First-principles data

cubic K2SiF6(110)/cubic TiCoSb(110) heterojunction by r²SCAN+rVV10 with HSE06 band edges => hole barrier from K2SiF6 into TiCoSb -7.95 eV, electron barrier from TiCoSb into K2SiF6 0.854 eV
CeFe2P2 in I4/mmm by DFT-r2SCAN => Ce 5d projected DOS at the Fermi level (states/eV per Ce atom) 0.20, Ce 4f projected DOS at the Fermi level (states/eV per Ce atom) 1.25, Fe 3d projected DOS at the Fermi level (states/eV per Fe atom) 0.39, P 3p projected DOS at the Fermi level (states/eV per P atom) 0.13
CsGdSeS in P-6m2, No. 187 by r²SCAN+rVV10 shifted to the HSE06 gap => static index of refraction (electronic only) 2.26, ε∞ 5.09, refractive index at 589 nm 2.39, Δn(λ → ∞) 0.071, birefringence at a wavelength of 589 nm 0.102, Abbe coefficient 11
CdZr2N in R-3m by PET-OMat-S (machine-learned potential) => elastic stiffness c44 52.63 GPa, isotropic Poisson ratio (VRH) 0.267, polycrystalline longitudinal sound velocity 5.067 km/s, polycrystalline shear wave velocity 2.856 km/s, Debye characteristic temperature from elastic data 363.2 K
ZnSnAs2 in P-4m2 by r²SCAN+SOC (remark: The undoped crystal's own electrons and holes change the coefficient by 10 μV/K or more up to 10¹⁸ per cm³ at 300 K, up to 10¹⁹ at 600 K and up to 10²⁰ at 900 K, and the second set's often at heavier doping and lower temperature too. Those values, of which some even have their sign reversed, hang on the gap, and on giving electrons and holes the same relaxation time. r2SCAN usually makes a gap too narrow. HSE06 gives these bands a gap of 0.42 eV) => intrinsic S at T = 300 K (DOS scattering model) -150 μV K⁻¹, intrinsic S at T = 600 K (DOS scattering model) -75 μV K⁻¹, intrinsic S at T = 900 K (DOS scattering model) -57 μV K⁻¹
Cs4SnO4 (cesium tin oxide) in P21/c, No. 14 by r²SCAN+rVV10 => Pugh's ductility index (B/G) 2.89, P-wave velocity VP 2.83 km/s, shear sound velocity 1.38 km/s, average elastic wave velocity vm 1.55 km/s, θD 157 K, lower limit of lattice thermal conductivity 0.36 W m-1 K-1
NaCaB5O9 in P21/c, No. 14 by DFT-r2SCAN => volume 10.3 Å^3/atom
Ir2Ni2Cu2AlGa5 in I4mm, at 16 GPa by DFT-r2SCAN => volume 12.0 Å^3/atom
ordered ZnS0.2Se0.8 in R3m, No. 160, (11-20) in-plane biaxial strain of -1.2% by DFT-r2SCAN => volume 21.8 Å^3/atom
CaCu2GeSe4 in I-42m, No. 121, (100) facet, 12.2 Å thin film by DFT (LDA) => surface electron affinity χ 3.96 eV
CaRu2S4O2 in C2, No. 5 by DFT-PBEsol => volume 16.2 Å^3/atom
Mn-Ta-Al compound Mn2TaAl in P4/mmm, No. 123 by DFT-r2SCAN => electronic DOS at the Fermi energy 0.59 per eV per atom
Mn2WO5 (manganese tungsten oxide) in C2/c, No. 15 by r²SCAN+U => single-crystal elastic constant C11 202 GPa, single-crystal elastic constant C12 117 GPa, single-crystal elastic constant C13 116 GPa, single-crystal elastic constant C22 197 GPa, single-crystal elastic constant C23 105 GPa, single-crystal elastic constant C33 267 GPa
Zr4Fe4Si7 (zirconium iron silicide) in I4/mmm, No. 139, (100) facet, outermost layer Zr2Si6, subsurface Si by DFT-r2SCAN => vacuum work function 4.18 eV
RbAgPuS3 in P21/m by r²SCAN+rVV10 => n-type DOS effective mass 7.5 mₑ, conduction band effective density of states Nc at 300 K 5.1e+20 cm⁻³, separation between the lowest conduction band and the next one of the same spin 0.00 eV, opposite-spin CB edge relative to the overall CB minimum 1.34 eV, hole eff. mass 1.6 mₑ, mdh* 2.4 mₑ
K2W2O7 (potassium tungsten oxide) in P21/c, No. 14, (010) facet, 13.7 Å thin film by DFT-r2SCAN => surface electron affinity χ 3.13 eV
La2Ni2Al in P4/mbm by DFT-r2SCAN => free-carrier plasma frequency 3.55 eV, RMS Fermi velocity 3.77 ×10⁵ m/s, figure of merit ρ0λ 15.8 ×10⁻¹⁶ Ω m², ħω_p,min 3.24 eV, plasma frequency along the direction where it is highest 4.11 eV, resistivity × MFP along the best axis 12.3 ×10⁻¹⁶ Ω m²
Bi2Te2Se/antimonene van der Waals heterostructure by r²SCAN+rVV10 with HSE06 band edges (remark: unreliable, as it has next to no gap; this method failed a lab check: barrier for holes) => hole barrier from antimonene into Bi2Te2Se 0.715 eV
full-Heusler Co2MnSb by DFT-r2SCAN => compression modulus 182 GPa
Ti2Nb2C3 (titanium niobium carbide) in P-1, No. 2, neutral Nb antisite on the Ti site (Nb(Ti)), 28-atom cell, chemical potentials of the pure elements by SevenNet-0 (machine-learned potential) => formation enthalpy 0.66 eV
Na3PmTb2Te6 (sodium promethium terbium telluride) in C2/m, No. 12 by r²SCAN+rVV10 => CBM effective mass 0.44 mₑ
C4H11NO4 in P21, No. 4 by r²SCAN+rVV10 => enthalpy of formation -0.63 eV per atom
C10H4N2S4 in P21/c, No. 14 by DFT-HSE06 => theoretical E_gap 3.05 eV
Nb-Fe-Pd compound NbFe4Pd in F-43m, No. 216 by DFT-r2SCAN => ratio of absorption cross-section to particle volume for a small sphere suspended in water at wavelengths of 400 to 700 nm 13 μm²/μm³, ratio of absorption cross-section to particle volume for a small sphere suspended in water at wavelengths of 700 to 1350 nm 3.5 μm²/μm³